First-principles data

Task: estimate the r²SCAN with independent particles and HSEsol's gap, at long wavelengths result for KInSb4 (Pnma) (gap: own, wavelength: 589, thickness: 500).
Answer: static refractive index in the independent-particle approximation 3.41 and long-wavelength birefringence in the independent-particle approximation 0.349

Task: estimate the r²SCAN with independent particles and HSE06's gap, at long wavelengths result for La2Ti4O11 (P2_1) (gap: HSE06, wavelength: 589, thickness: 500).
Answer: static refractive index in the independent-particle approximation 2.34 and long-wavelength birefringence in the independent-particle approximation 0.128